Formula, Space group, Method, Result
cubic KBaHfTaO6, "F-43m, no. 216", r2SCAN, unit cell volume (Z = 4) 547.6 Å³; volume per atom 13.69 Å³
C18H14O2Se2, P-1, r2SCAN+D3(BJ), conventional cell volume 382.0 Å³; number of atoms in the cell 36; volume per atom 10.61 Å³